First-principles data

DFT-r2SCAN run on orthorhombic In5Rh6La in #65, (010) surface, 20.4 Å film finished: work function = 4.6 eV
DFT-PBEsol run on Ir3PtGa4 in P4/mmm, (110) surface, 10.3 Å film finished: work function = 5.1 eV
DFT-r2SCAN run on hexagonal Nb3TiS6 in #182, (10-11) surface, S termination above S, Nb, S, S, Nb, S and Ti finished: work function = 4.8 eV
DFT-r2SCAN run on Ta3B4 in Immm, (011) surface, ending in B over B and B finished: work function = 5.5 eV